Simulation summary

## α-lithium iridate [No. 12]
DFT-PBE results
isotropic shear modulus: 55.2 GPa
isotropic Young's modulus: 143 GPa
isotropic Poisson's ratio: 0.298
elastic constant C11: 222 GPa
elastic constant C12: 87.3 GPa
elastic constant C13: 73.6 GPa

## CaLaSb4 [No. 65]
r2SCAN+rVV10 results
calculated band gap with spin-orbit coupling: 0.00 eV

## lithium aluminum nitride [No. 206], p-type conduction
r2SCAN+SOC results
Seebeck coefficient at 900 K (doping 1e+18 per cm³): 839 μV/K
Seebeck coefficient at 900 K (doping 1e+19 per cm³): 641 μV/K
Seebeck coefficient at 900 K (doping 1e+20 per cm³): 443 μV/K
Seebeck coefficient at 900 K (doping 1e+21 per cm³): 245 μV/K

## Y2Zr3Ru2 (111) surface [No. 15]
DFT-r2SCAN results
surface energy: 1.3 J/m2